* a-As11Te28Se61: r²SCAN+rVV10 mass per unit volume 4.861 g/cm^3, average atomic coordination 2.194, average bond length d_avg 2.522 Å
* Ca2Ta2O6F [Fd-3m, No. 227]: DFT-PBEsol crystal density 6.84 g/cm^3, N(EF) 0.18 per eV per atom
* protactinium beryllium aluminum carbide (PaBeAl3C4) [Cm, No. 8]: DFT-r2SCAN crystal density 5.98 g/cm^3, energy relative to competing phases 137 meV atom⁻¹, cohesive energy (E_coh) 5.92 eV per atom
* octalithium plumbate [R-3, No. 148]: DFT-r2SCAN crystal density 4.33 g/cm^3, energy relative to competing phases -7 meV atom⁻¹, cohesive energy (E_coh) 4.01 eV per atom